With r2SCAN, we obtain for MgCd4S2Se3 (space group R3m) (-1.5% uniaxial strain along [0001]) a lowest optical phonon at the zone centre (negative if imaginary) of 25.38 cm⁻¹, a mean electronic relative permittivity of 5.653 and a long-wavelength refractive index (mean over directions) of 2.378.

With r2SCAN, we obtain for NaRuO₃ (space group R3̄c) a lowest optical phonon at the zone centre (negative if imaginary) of 93.09 cm⁻¹.

Calculations on Ga2Al4Sb3As3 (space group P3m1) with GAM yield a lowest optical phonon at the zone centre (negative if imaginary) of 34.81 cm⁻¹.

Calculations on SnBiF5 (space group C2/c) with r2SCAN yield a lowest optical phonon at the zone centre (negative if imaginary) of -85.11 cm⁻¹, a mean electronic relative permittivity of 2.902 and a long-wavelength refractive index (mean over directions) of 1.704.

Calculations on In4S4TeSe (space group Imm2) (+1.5% shear strain between [010] and [001]) with PBEsol yield a lowest optical phonon at the zone centre (negative if imaginary) of 32.70 cm⁻¹, a mean electronic relative permittivity of 5.633 and a long-wavelength refractive index (mean over directions) of 2.373.

With r2SCAN, we obtain for ordered Ge₀.₂₅Si₀.₇₅ (space group P3m1) a lowest optical phonon at the zone centre (negative if imaginary) of 56.15 cm⁻¹.

Calculations on BaCu₂GeSe₄ (space group I222) with rev-vdW-DF2 yield a lowest optical phonon at the zone centre (negative if imaginary) of 32.69 cm⁻¹.

With BLYP, we obtain for CuHg₂GaS₄ (space group I4̄2m) a lowest optical phonon at the zone centre (negative if imaginary) of 43.80 cm⁻¹.

With PBEsol, we obtain for Ag₇Pb₃ (space group C2/m) a lowest optical phonon at the zone centre (negative if imaginary) of 34.88 cm⁻¹.

With PET-OMat-S+D3(BJ) (machine-learned potential), we obtain for ordered WS₁.₅Te₀.₂₅Se₀.₂₅ (space group P1) a lowest optical phonon at the zone centre (negative if imaginary) of 104.4 cm⁻¹.

Calculations on Zn₂SCl₂ (space group P3̄m1) with PBEsol+D3 yield a lowest optical phonon at the zone centre (negative if imaginary) of 79.93 cm⁻¹.

With PBEsol, we obtain for KNa2BN2 (space group I4/mmm) a lowest optical phonon at the zone centre (negative if imaginary) of 91.87 cm⁻¹.

Calculations on CaZnSi (space group Imma) with PBEsol yield a lowest optical phonon at the zone centre (negative if imaginary) of 82.67 cm⁻¹, an electron-phonon coupling constant λ of 0.391 and an electrons' mean free path at 300 K of 9.415 nm.

Calculations on Cu7Si (space group Fm-3m) (+1% uniaxial strain along [110]) with HSE06 yield a lowest optical phonon at the zone centre (negative if imaginary) of 76.86 cm⁻¹.

Calculations on FePt₂Ni (space group P4/mmm) with PET-OMat-S (machine-learned potential) yield a lowest optical phonon at the zone centre (negative if imaginary) of 96.47 cm⁻¹.

With r2SCAN, we obtain for CsAg₂RhF₆ (space group R3̄) (uniaxial strain ∥ [112̄0]: +1.6%) a lowest optical phonon at the zone centre (negative if imaginary) of 40.78 cm⁻¹, a mean electronic relative permittivity of 2.905 and a long-wavelength refractive index (mean over directions) of 1.704.

Calculations on ZrNbN₂ (space group P4/mmm) with SevenNet-0 (machine-learned potential) yield a lowest optical phonon at the zone centre (negative if imaginary) of -216.4 cm⁻¹.

With MACE-MPA-0 (machine-learned potential), we obtain for NbMoPtAl5 (space group Pmm2) a lowest optical phonon at the zone centre (negative if imaginary) of 81.17 cm⁻¹.

Calculations on KBeAs (space group P-6m2) with HSE06 yield a lowest optical phonon at the zone centre (negative if imaginary) of 106.1 cm⁻¹.

Calculations on BaAgZn₂Ga (space group Imm2) with PET-OMAD-S (machine-learned potential) yield a lowest optical phonon at the zone centre (negative if imaginary) of 42.90 cm⁻¹.

With PBEsol, we obtain for CuNiO₂ (space group C2/m) (+1% isotropic strain within the (001) plane) a lowest optical phonon at the zone centre (negative if imaginary) of 128.3 cm⁻¹.

With PBEsol, we obtain for c-In₂O₃ (-1.2% isotropic strain within the (001) plane) a lowest optical phonon at the zone centre (negative if imaginary) of 93.71 cm⁻¹.

With HSE06, we obtain for Ti₃Pt₂CoAl₃ (space group P6̄2m) a lowest optical phonon at the zone centre (negative if imaginary) of 102.1 cm⁻¹.

Calculations on YSc3Al4Pb4 (space group Cm) with r2SCAN yield a lowest optical phonon at the zone centre (negative if imaginary) of 57.16 cm⁻¹.